1. Pd₈Cu₂Sn in C2/m: r²SCAN palladium 4d density of states at the Fermi energy per eV per palladium atom 0.65, copper 3d density of states at the Fermi energy per eV per copper atom 0.20, tin 5s density of states at the Fermi energy per eV per tin atom 0.087, tin 5p density of states at the Fermi energy per eV per tin atom 0.24
2. Zr₃NiSb₇ in Pnma: r²SCAN mean atoms-in-molecules (AIM) charge on Zr 1.45 e, mean atoms-in-molecules (AIM) charge on Ni -0.28 e, mean atoms-in-molecules (AIM) charge on Sb -0.58 e
3. monolayer MoTeSe stacked on monolayer ZrS₂: r²SCAN+rVV10 adhesion energy 15.8 meV Å⁻², interlayer separation 3.36 Å, interface dipole (ID) -0.113 eV
4. pyrochlore Lu₂Mn₂O₇: r²SCAN+U opposite-spin valence band edge below the VBM 0.02 eV, CBM offset between the two spin channels 1.22 eV
5. FeCo₄Ni₇ in P1̄: r²SCAN shear modulus 104 GPa, elastic modulus (E) 268 GPa
6. MgZn₂N₂ in P3̄m1, vacancy on the Mg sublattice, in equilibrium with the phases into which the crystal would decompose: r²SCAN with HSE06 band edges (remark: further charges may be stable) defect formation energy at mid-gap 0.99 eV
7. Ni₃PtSe₈ in R3̄m: r²SCAN+rVV10 unscreened intraband plasma energy 2.57 eV, lowest-energy plasmon 20.55 eV, solar absorptivity of the opaque material 51 %, daylight transmittance of a 10 nm film 25 %, hyperbolic bandwidth 0.00 eV, mean imaginary part of the interband dielectric function from 800 to 2500 nm 19
8. ScAuGe in Pnma: r²SCAN solar absorptivity of the opaque material 46 %, daylight transmittance of a 10 nm film 18 %, hyperbolic bandwidth 0.00 eV, mean imaginary part of the interband dielectric function from 800 to 2500 nm 23
9. GaGe₂Sb in I4̄2d: r²SCAN+rVV10 mass density 5.44 g/cm³, ΔE vs. competing phases 111 meV/atom, cohesive energy E_c 3.48 eV/atom
10. ZrNb₄S₈ in P6₃/mmc: r²SCAN wavelength of the reflectance dip 450 nm, R_min at the reflectivity dip 35 %
11. MgCu₃ in Pm3̄m: r²SCAN reflectivity for light of wavelength 450 nm 50 %, reflectivity for light of wavelength 550 nm 60 %, reflectivity for light of wavelength 633 nm 87 %, reflectivity for light of wavelength 650 nm 89 %
12. Ag₂HgCdF₈ in F222: r²SCAN electric field gradient V_zz at Cd -1.53 ×10²¹ V/m², EFG asymmetry (Cd) 0.70